Calculated properties

Rh3B (space group Cmcm) / r²SCAN (remark: metallic, and in good metals electrons carry most of the heat) / B/G ratio: 2.95 / longitudinal speed of sound: 5.71 km/s / transverse elastic wave velocity vt: 2.76 km/s / mean sound velocity vm: 3.10 km/s / Debye characteristic temperature: 404 K / κL,min: 1.2 W m⁻¹ K⁻¹
Cr2MnIrN (space group Pmm2) / r²SCAN (remark: metallic, and in good metals electrons carry most of the heat) / B/G ratio: 1.68 / longitudinal speed of sound: 5.52 km/s / transverse elastic wave velocity vt: 3.18 km/s / mean sound velocity vm: 3.53 km/s / Debye characteristic temperature: 459 K / κL,min: 1.3 W m⁻¹ K⁻¹
ramanite-(Cs) (CsB5O6(OH)4·2H2O) / r²SCAN+rVV10 / B/G ratio: 3.22 / longitudinal speed of sound: 3.97 km/s / transverse elastic wave velocity vt: 1.86 km/s / mean sound velocity vm: 2.09 km/s / Debye characteristic temperature: 284 K / κL,min: 0.89 W m⁻¹ K⁻¹
C12H21NO4 (space group P1) / r²SCAN+rVV10 / B/G ratio: 1.97 / longitudinal speed of sound: 3.66 km/s / transverse elastic wave velocity vt: 2.01 km/s / mean sound velocity vm: 2.24 km/s / Debye characteristic temperature: 330 K / κL,min: 1.0 W m⁻¹ K⁻¹
Ni2RhS4 (space group Imma) / r²SCAN (remark: metallic, and in good metals electrons carry most of the heat) / B/G ratio: 1.99 / longitudinal speed of sound: 5.47 km/s / transverse elastic wave velocity vt: 3.00 km/s / mean sound velocity vm: 3.34 km/s / Debye characteristic temperature: 399 K / κL,min: 1.0 W m⁻¹ K⁻¹
La3Ag4P4O2 (space group I4/mmm) / r²SCAN (remark: metallic, and in good metals electrons carry most of the heat) / B/G ratio: 2.15 / longitudinal speed of sound: 4.47 km/s / transverse elastic wave velocity vt: 2.40 km/s / mean sound velocity vm: 2.68 km/s / Debye characteristic temperature: 298 K / κL,min: 0.72 W m⁻¹ K⁻¹
Hf3Pd4 (space group R-3) / r²SCAN (remark: metallic, and in good metals electrons carry most of the heat) / B/G ratio: 4.97 / longitudinal speed of sound: 4.08 km/s / transverse elastic wave velocity vt: 1.62 km/s / mean sound velocity vm: 1.84 km/s / Debye characteristic temperature: 211 K / κL,min: 0.60 W m⁻¹ K⁻¹
MgS (space group P63mc) / r²SCAN / B/G ratio: 2.82 / longitudinal speed of sound: 6.54 km/s / transverse elastic wave velocity vt: 3.21 km/s / mean sound velocity vm: 3.60 km/s / Debye characteristic temperature: 379 K / κL,min: 0.90 W m⁻¹ K⁻¹
Mg8Ir2Zn (space group C2/m) / r²SCAN (remark: metallic, and in good metals electrons carry most of the heat) / B/G ratio: 1.93 / longitudinal speed of sound: 4.48 km/s / transverse elastic wave velocity vt: 2.48 km/s / mean sound velocity vm: 2.77 km/s / Debye characteristic temperature: 313 K / κL,min: 0.76 W m⁻¹ K⁻¹
BPSe4 (space group I-4) / r²SCAN / B/G ratio: 1.40 / longitudinal speed of sound: 3.83 km/s / transverse elastic wave velocity vt: 2.32 km/s / mean sound velocity vm: 2.56 km/s / Debye characteristic temperature: 267 K / κL,min: 0.58 W m⁻¹ K⁻¹
PuH2 (space group Fm-3m) / r²SCAN (remark: metallic, and in good metals electrons carry most of the heat) / B/G ratio: 1.57 / longitudinal speed of sound: 3.46 km/s / transverse elastic wave velocity vt: 2.03 km/s / mean sound velocity vm: 2.25 km/s / Debye characteristic temperature: 287 K / κL,min: 0.77 W m⁻¹ K⁻¹
VW2Al (space group Ama2) / r²SCAN (remark: metallic, and in good metals electrons carry most of the heat) / B/G ratio: 1.84 / longitudinal speed of sound: 5.72 km/s / transverse elastic wave velocity vt: 3.21 km/s / mean sound velocity vm: 3.57 km/s / Debye characteristic temperature: 434 K / κL,min: 1.1 W m⁻¹ K⁻¹
Hf6FeGa2 (space group P-62m) / r²SCAN (remark: metallic, and in good metals electrons carry most of the heat) / B/G ratio: 2.06 / longitudinal speed of sound: 4.01 km/s / transverse elastic wave velocity vt: 2.18 km/s / mean sound velocity vm: 2.43 km/s / Debye characteristic temperature: 270 K / κL,min: 0.65 W m⁻¹ K⁻¹
Ba8Sr (space group Cmcm) / r²SCAN (remark: metallic, and in good metals electrons carry most of the heat) / B/G ratio: 1.44 / longitudinal speed of sound: 2.27 km/s / transverse elastic wave velocity vt: 1.36 km/s / mean sound velocity vm: 1.51 km/s / Debye characteristic temperature: 111 K / κL,min: 0.17 W m⁻¹ K⁻¹
MgCoIn5 (space group P4/mmm) / r²SCAN (remark: metallic, and in good metals electrons carry most of the heat) / B/G ratio: 3.82 / longitudinal speed of sound: 3.26 km/s / transverse elastic wave velocity vt: 1.44 km/s / mean sound velocity vm: 1.62 km/s / Debye characteristic temperature: 173 K / κL,min: 0.44 W m⁻¹ K⁻¹
Ga2AlSb3 (space group I-4m2) / r²SCAN+rVV10 / B/G ratio: 1.67 / longitudinal speed of sound: 4.45 km/s / transverse elastic wave velocity vt: 2.57 km/s / mean sound velocity vm: 2.85 km/s / Debye characteristic temperature: 277 K / κL,min: 0.57 W m⁻¹ K⁻¹
Au3Ge2Sb2 (space group C2/m) / r²SCAN (remark: metallic, and in good metals electrons carry most of the heat) / B/G ratio: 4.55 / longitudinal speed of sound: 3.04 km/s / transverse elastic wave velocity vt: 1.25 km/s / mean sound velocity vm: 1.42 km/s / Debye characteristic temperature: 149 K / κL,min: 0.38 W m⁻¹ K⁻¹
Ca3InBi2N (space group Immm) / r²SCAN+rVV10 (remark: metallic, and in good metals electrons carry most of the heat) / B/G ratio: 2.13 / longitudinal speed of sound: 3.68 km/s / transverse elastic wave velocity vt: 1.98 km/s / mean sound velocity vm: 2.21 km/s / Debye characteristic temperature: 223 K / κL,min: 0.49 W m⁻¹ K⁻¹
Pd12Al3Sb (space group P4/mmm) / r²SCAN (remark: metallic, and in good metals electrons carry most of the heat) / B/G ratio: 3.32 / longitudinal speed of sound: 4.91 km/s / transverse elastic wave velocity vt: 2.27 km/s / mean sound velocity vm: 2.56 km/s / Debye characteristic temperature: 310 K / κL,min: 0.87 W m⁻¹ K⁻¹
TiTaIn2 (space group P4/mmm) / r²SCAN (remark: metallic, and in good metals electrons carry most of the heat) / B/G ratio: 1.92 / longitudinal speed of sound: 4.48 km/s / transverse elastic wave velocity vt: 2.48 km/s / mean sound velocity vm: 2.76 km/s / Debye characteristic temperature: 307 K / κL,min: 0.73 W m⁻¹ K⁻¹
LaRhIn2 (space group Cmcm) / r²SCAN (remark: metallic, and in good metals electrons carry most of the heat) / B/G ratio: 2.88 / longitudinal speed of sound: 3.75 km/s / transverse elastic wave velocity vt: 1.83 km/s / mean sound velocity vm: 2.05 km/s / Debye characteristic temperature: 214 K / κL,min: 0.51 W m⁻¹ K⁻¹
C4H10N4Si (space group P21) / r²SCAN+rVV10 / B/G ratio: 2.86 / longitudinal speed of sound: 3.26 km/s / transverse elastic wave velocity vt: 1.59 km/s / mean sound velocity vm: 1.79 km/s / Debye characteristic temperature: 248 K / κL,min: 0.78 W m⁻¹ K⁻¹
Sc6GeP2S3 (space group C2/m) / r²SCAN (remark: metallic, and in good metals electrons carry most of the heat) / B/G ratio: 1.44 / longitudinal speed of sound: 7.10 km/s / transverse elastic wave velocity vt: 4.26 km/s / mean sound velocity vm: 4.71 km/s / Debye characteristic temperature: 529 K / κL,min: 1.2 W m⁻¹ K⁻¹
Ba5OSe4 (space group I4) / r²SCAN+rVV10 / B/G ratio: 1.73 / longitudinal speed of sound: 3.69 km/s / transverse elastic wave velocity vt: 2.10 km/s / mean sound velocity vm: 2.34 km/s / Debye characteristic temperature: 217 K / κL,min: 0.42 W m⁻¹ K⁻¹
SrCaAg2Sb2 (space group P-3m1) / r²SCAN+rVV10 / B/G ratio: 1.64 / longitudinal speed of sound: 3.92 km/s / transverse elastic wave velocity vt: 2.27 km/s / mean sound velocity vm: 2.52 km/s / Debye characteristic temperature: 251 K / κL,min: 0.53 W m⁻¹ K⁻¹
VMn4Ga (space group C2/m) / r²SCAN (remark: metallic, and in good metals electrons carry most of the heat) / B/G ratio: 1.50 / longitudinal speed of sound: 5.10 km/s / transverse elastic wave velocity vt: 3.03 km/s / mean sound velocity vm: 3.36 km/s / Debye characteristic temperature: 411 K / κL,min: 1.1 W m⁻¹ K⁻¹
W2Rh3Ir3 (space group Amm2) / r²SCAN (remark: metallic, and in good metals electrons carry most of the heat) / B/G ratio: 1.95 / longitudinal speed of sound: 5.66 km/s / transverse elastic wave velocity vt: 3.13 km/s / mean sound velocity vm: 3.48 km/s / Debye characteristic temperature: 428 K / κL,min: 1.1 W m⁻¹ K⁻¹
MgPtO3 (space group R3c) / r²SCAN / B/G ratio: 2.11 / longitudinal speed of sound: 6.23 km/s / transverse elastic wave velocity vt: 3.36 km/s / mean sound velocity vm: 3.75 km/s / Debye characteristic temperature: 509 K / κL,min: 1.5 W m⁻¹ K⁻¹
Ta8Nb3W2 (space group P-1) / r²SCAN (remark: metallic, and in good metals electrons carry most of the heat) / B/G ratio: 3.22 / longitudinal speed of sound: 4.42 km/s / transverse elastic wave velocity vt: 2.07 km/s / mean sound velocity vm: 2.33 km/s / Debye characteristic temperature: 267 K / κL,min: 0.70 W m⁻¹ K⁻¹
YMg3Cu8 (space group R3m) / r²SCAN (remark: metallic, and in good metals electrons carry most of the heat) / B/G ratio: 2.73 / longitudinal speed of sound: 4.91 km/s / transverse elastic wave velocity vt: 2.44 km/s / mean sound velocity vm: 2.73 km/s / Debye characteristic temperature: 332 K / κL,min: 0.91 W m⁻¹ K⁻¹
CaYRh4 (space group F-43m) / r²SCAN (remark: metallic, and in good metals electrons carry most of the heat) / B/G ratio: 2.47 / longitudinal speed of sound: 5.25 km/s / transverse elastic wave velocity vt: 2.69 km/s / mean sound velocity vm: 3.02 km/s / Debye characteristic temperature: 346 K / κL,min: 0.88 W m⁻¹ K⁻¹
NaMnAs (space group P4/nmm) / r²SCAN / B/G ratio: 1.43 / longitudinal speed of sound: 4.35 km/s / transverse elastic wave velocity vt: 2.62 km/s / mean sound velocity vm: 2.90 km/s / Debye characteristic temperature: 315 K / κL,min: 0.71 W m⁻¹ K⁻¹